When AgFeCr4Se8 (F-43m) (at 600 K) is calculated with r²SCAN, the median mean free path (MFP) of heat-conducting phonons is 61 nm, the median v$_g$ (heat carriers) is 2.1 km s⁻¹ and the median lifetime of heat-carrying phonons is 20 ps.
We ran MACE-MPA-0 (machine-learned potential) on Co$_2$AgCuAl$_6$ (P3m1) and found that its atomic volume is 15 Å^3/atom.
We ran r2SCAN with HSE06 band edges on a F$_{\mathrm{O}}$ center in hexagonal diyttrium dioxide sulfide (in the growth that favours it most) and found that its formation energy at the VBM for charge state +1 is -3.11 eV.
When the (101) surface of SrPt$_2$Al$_2$ (I4/mmm) (outermost layer half a layer of Sr, subsurface Al) is calculated with r²SCAN, the scalar surface stress ½ Tr f (positive if tensile) is 1.1 N/m.